First-principles data

r²SCAN run on 2H-CuInO2 (space group P63/mmc), at 600 K finished: phononic part of the thermal conductivity = 13 W m⁻¹ K⁻¹, isotope-pure lattice thermal conductivity (LTC) = 13 W m⁻¹ K⁻¹, lattice thermal conductivity at a crystallite size of 100 nm = 7.6 W m⁻¹ K⁻¹, phonon thermal diffusivity = 4.6 mm²/s, isochoric heat capacity per unit volume = 2.85 MJ/(m³ K), heat-capacity-weighted anharmonic linewidth (% of frequency) = 2.6
r²SCAN run on Li2ZrAs2 (space group P-3m1) finished: ε″ (interband, 3 eV) = 5.0, ε″ (interband, 5 eV) = 9.3